DFT results

Ag2Hg7P8Br6 (space group C2/m) by DFT (r2SCAN) -> stiffness coefficient c46 0.8 GPa
CaLaC4 (space group C2/m) by DFT (r2SCAN) -> stiffness coefficient c11 190 GPa, stiffness coefficient c12 28.9 GPa, stiffness coefficient c13 82.3 GPa, stiffness coefficient c22 128 GPa, stiffness coefficient c23 37.4 GPa, stiffness coefficient c33 101 GPa
Cr4AlGeC2 (space group P-6m2) by DFT (r2SCAN) -> stiffness coefficient c11 304 GPa, stiffness coefficient c12 89.2 GPa, stiffness coefficient c13 90.5 GPa, stiffness coefficient c33 324 GPa, stiffness coefficient c44 117 GPa
Sc3Hf3NbN8 (space group R-3m) by DFT (r2SCAN) -> stiffness coefficient c11 467 GPa, stiffness coefficient c12 112 GPa, stiffness coefficient c13 108 GPa, stiffness coefficient c33 407 GPa, stiffness coefficient c44 157 GPa, stiffness coefficient c14 -4.2 GPa
V6CrCo (space group Cmmm) by DFT (r2SCAN) -> stiffness coefficient c11 352 GPa, stiffness coefficient c12 124 GPa, stiffness coefficient c13 123 GPa, stiffness coefficient c22 254 GPa, stiffness coefficient c23 208 GPa, stiffness coefficient c33 279 GPa
Ba2V5O9 (space group P4/mmm) by r2SCAN+U -> stiffness coefficient c11 345 GPa, stiffness coefficient c12 84.9 GPa, stiffness coefficient c13 81.3 GPa, stiffness coefficient c33 292 GPa, stiffness coefficient c44 97.0 GPa, stiffness coefficient c66 113 GPa
C18H24Au2Cl2N8P2 (space group P-1) by r2SCAN+rVV10 -> stiffness coefficient c24 -0.1 GPa, stiffness coefficient c25 -1.0 GPa, stiffness coefficient c26 -0.3 GPa, stiffness coefficient c34 0.1 GPa, stiffness coefficient c35 -4.0 GPa, stiffness coefficient c36 -1.2 GPa
AsN (space group C2/m) by r2SCAN+rVV10 -> stiffness coefficient c44 2.9 GPa, stiffness coefficient c55 3.6 GPa, stiffness coefficient c66 31.2 GPa, stiffness coefficient c15 -0.9 GPa, stiffness coefficient c25 1.4 GPa, stiffness coefficient c35 -0.7 GPa
Ba2In3Bi2 (space group C2/m) by r2SCAN+rVV10 -> stiffness coefficient c46 -1.6 GPa
Ni5Cu3Zn3 (space group P1) by DFT (r2SCAN) -> stiffness coefficient c11 288 GPa, stiffness coefficient c12 118 GPa, stiffness coefficient c13 121 GPa, stiffness coefficient c22 258 GPa, stiffness coefficient c23 142 GPa, stiffness coefficient c33 258 GPa
Gd7RuI12 (space group R-3) by r2SCAN+rVV10 -> stiffness coefficient c11 44.7 GPa, stiffness coefficient c12 13.7 GPa, stiffness coefficient c13 13.9 GPa, stiffness coefficient c33 38.8 GPa, stiffness coefficient c44 14.6 GPa, stiffness coefficient c14 2.9 GPa
In2ZrS3 (space group P21/m) by r2SCAN+rVV10 -> stiffness coefficient c46 -4.7 GPa